Simulation summary

| compound | symmetry | case | theory | remark | calculated energy gap [eV] |
|---|---|---|---|---|---|
| SiB2CS2 | P3m1 | - | HSE06 | - | 1.92 |
| Mn3Rh2Se8 | C2/m | - | HSE06 | - | 0.56 |
| C22H16N2 | P2_1/c | 0.5 GPa | HSE06+D3 | - | 2.68 |
| FeIr2 | Cm | - | HSE06 | - | 0.00 |
| AgAu2TeSe3I | Cm | on the lattice of AgAu2TeSe3Br | LDA | doubtful: the gap is so narrow that the bands may be crossed or inverted | 0.03 |
| Ir5Ni3 | I-4m2 | -1.6% equibiaxial strain in (001) | HISS+SOC | - | 0.00 |
| PtLi3 | Pmmm | - | HSE06 | - | 0.00 |
| IrPt2PdSi4 | Pm | ε_biax = +2% in the (010) plane, all other strains zero | PBEsol | - | 0.00 |
| Sr2AlO3F | P4/nmm | - | r2SCAN | - | 4.07 |
| Tl2MnSnTe4 | I-42m | - | PBEsol+DMFT | not the ground state | 0.90 |
| Cs2TiO(P2O7) | Pnma | - | HSE06 | - | 5.64 |
| Ca2Mg7Al3P9 | P6_3 | - | HSE06 | - | 1.90 |
| Hg2SnGeP4 | I-4 | - | r2SCAN | - | 0.18 |
| SbO2IF8 | P2_1/c | - | HSE06+D3(BJ) | - | 4.97 |
| MgBeZn4Te6 | P3m1 | - | PBEsol+U | - | 1.78 |
| Na3CeY3Se8 | R-3m | - | HSE06 | - | 2.04 |
| pyrophanite (MnTiO3) | R-3 | on the r2SCAN+U structure | PBEsol with its own U and V | - | 4.04 |
| Y3ZnIn3Ge2 | P-62m | - | r2SCAN | - | 0.00 |
| SmPtP | P-6m2 | - | HSE06 | 4f levels left out | 0.00 |
| U2SbN2 | I4/mmm | - | HSEsol | - | 0.00 |
| HfCo2Ga | P4_2/mmc | - | PBEsol+SOC | - | 0.00 |
| K3Pr2TbSe6 | C2/m | - | HSE06 | 4f levels left out | 2.64 |
| Ta3AlN | Cmcm | - | r2SCAN | - | 0.00 |
| Au2S | Pn-3m | +1.6% axial strain along [111] at fixed cross-section | WC | doubtful: the result may owe much to the strain of another method's geometry | 1.71 |